DFT results

rutile HfO2 (P42/mnm) was studied in SevenNet-0 (machine-learned potential), where its unit-cell volume (6 atoms) equals 76.31 Å³. LiMnTe2 (Pbcn) was studied in r2SCAN, where its unit-cell volume (16 atoms) equals 376.3 Å³.